First-principles data

Crystal  Space group  Theory  Result  expt.
SbSeBr  P63mc, #186  rev-vdW-DF2  stiffness matrix element C33 29.19 GPa; stiffness matrix element C44 10.66 GPa; Poisson's ratio (Voigt–Reuss–Hill average) 0.268  -
La-Au-Ga compound LaAu2Ga2  I4/mmm, #139  DFT-PBEsol  stiffness matrix element C33 144.2 GPa; stiffness matrix element C44 34.55 GPa; Poisson's ratio (Voigt–Reuss–Hill average) 0.366; longitudinal wave velocity of the polycrystalline aggregate 3.585 km/s; transverse elastic wave velocity in the polycrystal 1.650 km/s; elastic Debye temperature θD 202.7 K  -
La3O2S  P-3m1  DFT-PBEsol  stiffness matrix element C33 176.8 GPa; stiffness matrix element C44 79.57 GPa; Drude plasma energy ħω_p averaged over directions 4.365 eV; ωp (basal plane) 4.061 eV; ωp ∥ c 4.917 eV; (ρλ)_avg over directions 16.29 10⁻¹⁶ Ω m²  -
zinc blende AlSb  -  optB88-vdW  stiffness matrix element C33 77.0 GPa; stiffness matrix element C44 37.7 GPa; stiffness matrix element C66 37.7 GPa  C44 41.6 GPa (cubic ZnS structure)